Calculated properties

When alpha-Zr2O(PO4)2 is calculated with r²SCAN, the volume of the conventional unit cell is 692.6 Å³ and the number of formula units Z is 4.
When Hf4ZrTa5Si6 (P3, trigonal) is calculated with PET-OMAD-S (machine-learned potential), the unit cell volume is 270.3 Å³ and the number of atoms in the cell is 16.